| crystal | space group | functional | remark | result |
|---|---|---|---|---|
| Yb4Mg4Fe3H22 | P-43m, no. 215 | HSE06 + spin-orbit coupling | - | intrinsic conductivity per unit relaxation time (σ/τ) at T = 900 K 0.016 ×10¹⁸ per Ω m s |
| Sn5O6 | P2_1/c, no. 14 | r2SCAN + spin-orbit coupling | - | conductivity-to-relaxation-time ratio (undoped, most conductive direction, 900 K) 0.00030 ×10¹⁸ per Ω m s; undoped conductivity-to-relaxation-time ratio in the second most conductive principal direction at 900 K 0.00017 ×10¹⁸ per Ω m s; σ/τ (no doping, third principal direction, T = 900 K) 0.00011 ×10¹⁸ per Ω m s |
| ZrTi2Ni2Pd2As4 | Pm, no. 6 | r2SCAN + spin-orbit coupling | The undoped crystal's own electrons and holes change the coefficient by 10 μV/K or more up to 10²⁰ per cm³ at 300 K, up to 10²¹ at 600 K and up to 10²¹ at 900 K, and the second set's often at heavier doping and lower temperature too. Those values, of which some even have their sign reversed, hang on the overlap, and on giving electrons and holes the same relaxation time. r2SCAN can close a real gap | intrinsic conductivity per unit relaxation time (σ/τ) at T = 300 K 18 ×10¹⁸ per Ω m s; intrinsic conductivity per unit relaxation time (σ/τ) at T = 600 K 22 ×10¹⁸ per Ω m s; intrinsic conductivity per unit relaxation time (σ/τ) at T = 900 K 26 ×10¹⁸ per Ω m s |
| In2Te3 | Imm2 | HSE06 + spin-orbit coupling | - | intrinsic conductivity per unit relaxation time (σ/τ) at T = 600 K 0.00085 ×10¹⁸ per Ω m s; intrinsic conductivity per unit relaxation time (σ/τ) at T = 900 K 0.027 ×10¹⁸ per Ω m s |
| antiperovskite Ca3SnO | Pm-3m, no. 221 | r2SCAN + spin-orbit coupling | The undoped crystal's own electrons and holes change the coefficient by 10 μV/K or more up to 10¹⁸ per cm³ at 300 K, up to 10¹⁹ at 600 K and up to 10¹⁹ at 900 K, and the second set's often at heavier doping and lower temperature too. Those values hang on the gap, and on giving electrons and holes the same relaxation time. r2SCAN usually makes a gap too narrow. HSE06 gives these bands a gap of 0.23 eV | intrinsic conductivity per unit relaxation time (σ/τ) at T = 300 K 0.64 ×10¹⁸ per Ω m s; intrinsic conductivity per unit relaxation time (σ/τ) at T = 600 K 2.0 ×10¹⁸ per Ω m s; intrinsic conductivity per unit relaxation time (σ/τ) at T = 900 K 3.9 ×10¹⁸ per Ω m s |
| PdPS | Pbcn, no. 60 | HSE06 + spin-orbit coupling | - | intrinsic σ/τ along the a axis at 900 K 0.00020 ×10¹⁸ per Ω m s; conductivity-to-relaxation-time ratio (undoped, b direction, 900 K) 0.00033 ×10¹⁸ per Ω m s; intrinsic c-axis conductivity per unit relaxation time (σc/τ) at T = 900 K 0.00049 ×10¹⁸ per Ω m s |
| AgRhSe2 | R-3m, no. 166 | r2SCAN + spin-orbit coupling | The undoped crystal's own electrons and holes change the coefficient by 10 μV/K or more up to 10¹⁸ per cm³ at 300 K, up to 10²⁰ at 600 K and up to 10²⁰ at 900 K, and the second set's often at heavier doping and lower temperature too. Those values, of which some even have their sign reversed, hang on the gap, and on giving electrons and holes the same relaxation time. r2SCAN usually makes a gap too narrow. HSE06 gives these bands a gap of 0.70 eV | intrinsic conductivity per unit relaxation time (σ/τ) at T = 300 K 0.012 ×10¹⁸ per Ω m s; intrinsic conductivity per unit relaxation time (σ/τ) at T = 600 K 0.69 ×10¹⁸ per Ω m s; intrinsic conductivity per unit relaxation time (σ/τ) at T = 900 K 3.3 ×10¹⁸ per Ω m s |
| Pd5InP | P4/mmm, no. 123 | r2SCAN + spin-orbit coupling | The undoped crystal's own electrons and holes change the coefficient by 10 μV/K or more up to 10²¹ per cm³ at 300 K, up to 10²¹ at 600 K and up to 10²¹ at 900 K, and the second set's often at heavier doping and lower temperature too. Those values, of which some even have their sign reversed, hang on the overlap, and on giving electrons and holes the same relaxation time. r2SCAN can close a real gap | intrinsic σ/τ along the a axis at 300 K 200 ×10¹⁸ per Ω m s; intrinsic σ/τ along the a axis at 600 K 200 ×10¹⁸ per Ω m s; intrinsic σ/τ along the a axis at 900 K 210 ×10¹⁸ per Ω m s; intrinsic c-axis conductivity per unit relaxation time (σc/τ) at T = 300 K 300 ×10¹⁸ per Ω m s; intrinsic c-axis conductivity per unit relaxation time (σc/τ) at T = 600 K 300 ×10¹⁸ per Ω m s; intrinsic c-axis conductivity per unit relaxation time (σc/τ) at T = 900 K 300 ×10¹⁸ per Ω m s |
| KCd4As3 | R-3m, no. 166 | r2SCAN + spin-orbit coupling | The undoped crystal's own electrons and holes change the coefficient by 10 μV/K or more up to 10¹⁹ per cm³ at 300 K, up to 10²⁰ at 600 K and up to 10²⁰ at 900 K, and the second set's often at heavier doping and lower temperature too. Those values, of which some even have their sign reversed, hang on the gap, and on giving electrons and holes the same relaxation time. r2SCAN usually makes a gap too narrow | intrinsic σ/τ along the a axis at 300 K 1.7 ×10¹⁸ per Ω m s; intrinsic σ/τ along the a axis at 600 K 5.3 ×10¹⁸ per Ω m s; intrinsic σ/τ along the a axis at 900 K 9.2 ×10¹⁸ per Ω m s; intrinsic c-axis conductivity per unit relaxation time (σc/τ) at T = 300 K 0.14 ×10¹⁸ per Ω m s; intrinsic c-axis conductivity per unit relaxation time (σc/τ) at T = 600 K 0.30 ×10¹⁸ per Ω m s; intrinsic c-axis conductivity per unit relaxation time (σc/τ) at T = 900 K 0.46 ×10¹⁸ per Ω m s |
| TeSe4 | Cc, no. 9 | HSE06 + spin-orbit coupling | - | intrinsic conductivity per unit relaxation time (σ/τ) at T = 600 K 0.00030 ×10¹⁸ per Ω m s; intrinsic conductivity per unit relaxation time (σ/τ) at T = 900 K 0.016 ×10¹⁸ per Ω m s |
| Rb6AlSb3 | P2_1/m, no. 11 | r2SCAN + spin-orbit coupling | The undoped crystal's own electrons and holes change the coefficient by 10 μV/K or more up to 10¹⁸ per cm³ at 600 K and up to 10¹⁹ at 900 K, and the second set's often at heavier doping and lower temperature too. Those values, of which some even have their sign reversed, hang on the gap, and on giving electrons and holes the same relaxation time. r2SCAN usually makes a gap too narrow. HSE06 gives these bands a gap of 0.89 eV | intrinsic conductivity per unit relaxation time (σ/τ) at T = 600 K 0.0035 ×10¹⁸ per Ω m s; intrinsic conductivity per unit relaxation time (σ/τ) at T = 900 K 0.065 ×10¹⁸ per Ω m s |
| La2Te2S | Cmc21 | r2SCAN + spin-orbit coupling | - | intrinsic σ/τ along the a axis at 900 K 0.0020 ×10¹⁸ per Ω m s; conductivity-to-relaxation-time ratio (undoped, b direction, 900 K) 0.00065 ×10¹⁸ per Ω m s; intrinsic c-axis conductivity per unit relaxation time (σc/τ) at T = 900 K 0.00098 ×10¹⁸ per Ω m s |
| BiSiTe3 | P-31m, no. 162 | HSE06 + spin-orbit coupling | - | intrinsic conductivity per unit relaxation time (σ/τ) at T = 300 K 0.00099 ×10¹⁸ per Ω m s; intrinsic conductivity per unit relaxation time (σ/τ) at T = 600 K 0.080 ×10¹⁸ per Ω m s; intrinsic conductivity per unit relaxation time (σ/τ) at T = 900 K 0.47 ×10¹⁸ per Ω m s |
| AgInGeSe4 | I-4, no. 82 | r2SCAN + spin-orbit coupling | - | intrinsic σ/τ along the a axis at 900 K 0.0015 ×10¹⁸ per Ω m s; intrinsic c-axis conductivity per unit relaxation time (σc/τ) at T = 900 K 0.00092 ×10¹⁸ per Ω m s |
| Li3SmBi2 | P-3m1, no. 164 | r2SCAN + spin-orbit coupling | The undoped crystal's own electrons and holes change the coefficient by 10 μV/K or more up to 10²⁰ per cm³ at 300 K, up to 10²⁰ at 600 K and up to 10²⁰ at 900 K, and the second set's often at heavier doping and lower temperature too. Those values, of which some even have their sign reversed, hang on the overlap, and on giving electrons and holes the same relaxation time. r2SCAN can close a real gap. In the DFT code and without spin-orbit coupling, HSE06 gives these bands no gap | intrinsic σ/τ along the a axis at 300 K 37 ×10¹⁸ per Ω m s; intrinsic σ/τ along the a axis at 600 K 40 ×10¹⁸ per Ω m s; intrinsic σ/τ along the a axis at 900 K 46 ×10¹⁸ per Ω m s; intrinsic c-axis conductivity per unit relaxation time (σc/τ) at T = 300 K 36 ×10¹⁸ per Ω m s; intrinsic c-axis conductivity per unit relaxation time (σc/τ) at T = 600 K 37 ×10¹⁸ per Ω m s; intrinsic c-axis conductivity per unit relaxation time (σc/τ) at T = 900 K 38 ×10¹⁸ per Ω m s |
| Si2BP | I-42d, no. 122 | r2SCAN + spin-orbit coupling | The undoped crystal's own electrons and holes change the coefficient by 10 μV/K or more up to 10¹⁸ per cm³ at 600 K and up to 10¹⁹ at 900 K, and the second set's often at heavier doping and lower temperature too. Those values hang on the gap, and on giving electrons and holes the same relaxation time. r2SCAN usually makes a gap too narrow. HSE06 gives these bands a gap of 0.93 eV | intrinsic σ/τ along the a axis at 300 K 8.4e-05 ×10¹⁸ per Ω m s; intrinsic σ/τ along the a axis at 600 K 0.052 ×10¹⁸ per Ω m s; intrinsic σ/τ along the a axis at 900 K 0.58 ×10¹⁸ per Ω m s; intrinsic c-axis conductivity per unit relaxation time (σc/τ) at T = 300 K 3.6e-05 ×10¹⁸ per Ω m s; intrinsic c-axis conductivity per unit relaxation time (σc/τ) at T = 600 K 0.024 ×10¹⁸ per Ω m s; intrinsic c-axis conductivity per unit relaxation time (σc/τ) at T = 900 K 0.28 ×10¹⁸ per Ω m s |
| HfRuIrAl | F-43m, no. 216 | HSE06 + spin-orbit coupling | - | intrinsic conductivity per unit relaxation time (σ/τ) at T = 300 K 0.00049 ×10¹⁸ per Ω m s; intrinsic conductivity per unit relaxation time (σ/τ) at T = 600 K 0.13 ×10¹⁸ per Ω m s; intrinsic conductivity per unit relaxation time (σ/τ) at T = 900 K 1.0 ×10¹⁸ per Ω m s |
| InAlP2 | P-4m2, no. 115 | r2SCAN + spin-orbit coupling | - | intrinsic conductivity per unit relaxation time (σ/τ) at T = 900 K 7.1e-05 ×10¹⁸ per Ω m s |
| BaAgSb | P6_3/mmc, no. 194 | HSE06 + spin-orbit coupling | - | intrinsic σ/τ along the a axis at 300 K 0.0041 ×10¹⁸ per Ω m s; intrinsic σ/τ along the a axis at 600 K 0.26 ×10¹⁸ per Ω m s; intrinsic σ/τ along the a axis at 900 K 1.3 ×10¹⁸ per Ω m s; intrinsic c-axis conductivity per unit relaxation time (σc/τ) at T = 300 K 0.00075 ×10¹⁸ per Ω m s; intrinsic c-axis conductivity per unit relaxation time (σc/τ) at T = 600 K 0.051 ×10¹⁸ per Ω m s; intrinsic c-axis conductivity per unit relaxation time (σc/τ) at T = 900 K 0.26 ×10¹⁸ per Ω m s |
| Pb7SnTe8 | Fm-3m | HSE06 + spin-orbit coupling | - | intrinsic conductivity per unit relaxation time (σ/τ) at T = 300 K 0.59 ×10¹⁸ per Ω m s; intrinsic conductivity per unit relaxation time (σ/τ) at T = 600 K 1.7 ×10¹⁸ per Ω m s; intrinsic conductivity per unit relaxation time (σ/τ) at T = 900 K 4.1 ×10¹⁸ per Ω m s |
| Ag2HgSiTeS3 | Cm, no. 8 | r2SCAN + spin-orbit coupling | The undoped crystal's own electrons and holes change the coefficient by 10 μV/K or more up to 10¹⁸ per cm³ at 600 K and up to 10¹⁹ at 900 K, and the second set's often at heavier doping and lower temperature too. Those values, of which some even have their sign reversed, hang on the gap, and on giving electrons and holes the same relaxation time. r2SCAN usually makes a gap too narrow. HSE06 gives these bands a gap of 1.09 eV | conductivity-to-relaxation-time ratio (undoped, most conductive direction, 300 K) 4.4e-05 ×10¹⁸ per Ω m s; conductivity-to-relaxation-time ratio (undoped, most conductive direction, 600 K) 0.028 ×10¹⁸ per Ω m s; conductivity-to-relaxation-time ratio (undoped, most conductive direction, 900 K) 0.31 ×10¹⁸ per Ω m s; undoped conductivity-to-relaxation-time ratio in the second most conductive principal direction at 300 K 3.5e-05 ×10¹⁸ per Ω m s; undoped conductivity-to-relaxation-time ratio in the second most conductive principal direction at 600 K 0.022 ×10¹⁸ per Ω m s; undoped conductivity-to-relaxation-time ratio in the second most conductive principal direction at 900 K 0.24 ×10¹⁸ per Ω m s |
| Sn4TeS3 | Pm, no. 6 | r2SCAN + spin-orbit coupling | The undoped crystal's own electrons and holes change the coefficient by 10 μV/K or more up to 10¹⁸ per cm³ at 600 K and up to 10¹⁹ at 900 K, and the second set's often at heavier doping and lower temperature too. Those values hang on the gap, and on giving electrons and holes the same relaxation time. r2SCAN usually makes a gap too narrow. HSE06 gives these bands a gap of 0.66 eV | conductivity-to-relaxation-time ratio (undoped, most conductive direction, 300 K) 7.2e-05 ×10¹⁸ per Ω m s; conductivity-to-relaxation-time ratio (undoped, most conductive direction, 600 K) 0.046 ×10¹⁸ per Ω m s; conductivity-to-relaxation-time ratio (undoped, most conductive direction, 900 K) 0.50 ×10¹⁸ per Ω m s; undoped conductivity-to-relaxation-time ratio in the second most conductive principal direction at 300 K 6.5e-05 ×10¹⁸ per Ω m s; undoped conductivity-to-relaxation-time ratio in the second most conductive principal direction at 600 K 0.037 ×10¹⁸ per Ω m s; undoped conductivity-to-relaxation-time ratio in the second most conductive principal direction at 900 K 0.37 ×10¹⁸ per Ω m s |
| C6H4CuN5 | P-1 | r2SCAN + spin-orbit coupling | The holes are so heavy that they may hop rather than move in bands, which the calculation assumes | conductivity-to-relaxation-time ratio (undoped, most conductive direction, 900 K) 6.4e-05 ×10¹⁸ per Ω m s; undoped conductivity-to-relaxation-time ratio in the second most conductive principal direction at 900 K 4.6e-05 ×10¹⁸ per Ω m s; σ/τ (no doping, third principal direction, T = 900 K) 2.4e-05 ×10¹⁸ per Ω m s |
| CaTiN2 | Pmmn, no. 59 | HSE06 + spin-orbit coupling | - | intrinsic conductivity per unit relaxation time (σ/τ) at T = 900 K 7.6e-05 ×10¹⁸ per Ω m s |